{"formula": "Hf2Ti4Sn3N3", "sg": "C2/c", "xc": "DFT (r2SCAN)", "field gradient Vzz (Hf) [×10²¹ V/m²]": 5.86, "field gradient's asymmetry (Hf)": 0.01, "quadrupole coupling size (Hf) [MHz]": 477, "highest NQR line (Hf) [MHz]": 102}
{"formula": "Ag2GeSe2S", "sg": "Cmc21", "case": "(100) surface, ending in Se over Ag", "xc": "r²SCAN+rVV10", "surface energy [J/m2]": 0.25}
{"formula": "PoSe2", "sg": "P-3m1", "case": "temperature: 300, bands: hse06, carriers: electrons, doping: 19", "xc": "AMSET without the carriers' screening of phonons (r²SCAN's bands fitted to HSE06's, with spin-orbit coupling)", "Seebeck coefficient with 10¹⁹ electrons per cm³ at 300 K by AMSET [μV/K]": -133, "peak power factor with electrons at 300 K by AMSET [μW/(cm K²)]": 4.7, "peak power factor with electrons at 300 K by AMSET along the best axis [μW/(cm K²)]": 6.4, "ratio of the best axis's peak power factor with electrons at 300 K by AMSET to the worst axis's at that doping": 4.6, "peak figure of merit with electrons at 300 K for an assumed lattice": 0.12}
{"formula": "Fr4AgBr3", "sg": "No. 65", "xc": "r²SCAN+rVV10", "electron mass (along a) [m_e]": 0.39, "electron mass (along c) [m_e]": 0.47, "electron mass (along b) [m_e]": 1.4}
{"formula": "Sr2MgSn", "sg": "No. 225", "xc": "DFT (r2SCAN)", "electrons per atom (filled shells, Sn 5s)": 1.7, "band centre from the Fermi level (filled shells, Sn 5s) [eV]": -7.30, "electrons per atom (filled shells, Sn 5p)": 4.2, "band centre from the Fermi level (filled shells, Sn 5p) [eV]": -1.86}
{"formula": "Fe7Co", "sg": "No. 123", "xc": "DFT (r2SCAN)", "magnetisation [T]": 2.55, "spin polarisation at Fermi level [%]": -60}
{"formula": "Zn2VN3", "sg": "No. 36", "case": "N vacancy, 8b site (0.15, 0.18, 0.39)", "xc": "DD-RSH-CAM", "transition level above valence band (+2/+1) [eV]": 1.17, "transition level below conduction band (+2/+1) [eV]": 1.59, "transition level above valence band (+1/0) [eV]": 1.31, "transition level below conduction band (+1/0) [eV]": 1.45}
{"formula": "Al4NP3", "sg": "P-4m2", "case": "on the lattice of Ga4NP3", "xc": "GW (G0W0 from r²SCAN)", "calculated smallest direct gap [eV]": 2.046}
{"formula": "Mn3FeCo2", "sg": "No. 123", "xc": "MEAM (force field)", "elastic constant C44 [GPa]": 94.52, "Poisson's ratio (Hill average)": 0.378, "longitudinal speed of sound in a polycrystal [km/s]": 5.332, "transverse speed of sound in a polycrystal [km/s]": 2.366, "elastic Debye temperature [K]": 351.4}
{"formula": "CuInZrSe3", "sg": "No. 63", "case": "Se vacancy, 8f lattice site located at 0, 0.37, 0.05", "xc": "r²SCAN with HSE06 band edges", "remark": "further charges may be stable", "zero phonon line (electron capture at charge +1) [eV]": 0.40, "relaxation energy (electron capture at charge +1) [eV]": 0.26, "mean phonon energy (electron capture at charge +1) [meV]": 10, "lower bound on the Huang Rhys factor (electron capture at charge +1)": 27.6, "classical barrier to nonradiative capture (electron capture at charge +1) [eV]": 0.02}
{"formula": "AgZnGaF6", "sg": "No. 163", "xc": "DFT (r2SCAN)", "hole mass (in the ab plane) [m_e]": 6.5, "hole mass (along c) [m_e]": 4.2}
{"formula": "C28H24CoN4O10", "sg": "No. 2", "xc": "r²SCAN+rVV10", "largest spin moment within a sphere [μB]": 2.57}
{"formula": "Sb8S3", "sg": "No. 166", "xc": "r²SCAN+rVV10", "remark": "metallic, and in good metals electrons carry most of the heat", "bulk over shear modulus": 1.61, "longitudinal sound speed [km/s]": 3.46, "transverse sound speed [km/s]": 2.02, "mean sound speed [km/s]": 2.24, "Debye temperature [K]": 220, "minimum lattice thermal conductivity [W/(m K)]": 0.45}
{"formula": "MoO3", "sg": "No. 63", "case": "conduction electrons", "xc": "r²SCAN+SOC", "highest power factor over relaxation time (300 K) [×10¹⁰ W/(m K² s)]": 25, "highest power factor over relaxation time (600 K) [×10¹⁰ W/(m K² s)]": 52, "highest power factor over relaxation time (900 K) [×10¹⁰ W/(m K² s)]": 77}
{"formula": "CaTl3", "sg": "Pm-3m", "xc": "DFT (r2SCAN)", "formation energy [eV/atom]": -0.28}
{"formula": "MnRuRhSn", "sg": "No. 216", "xc": "DFT (r2SCAN)", "electrons per atom (filled shells, Sn 5s)": 1.3, "band centre from the Fermi level (filled shells, Sn 5s) [eV]": -8.69, "electrons per atom (filled shells, Sn 5p)": 2.8, "band centre from the Fermi level (filled shells, Sn 5p) [eV]": -4.26}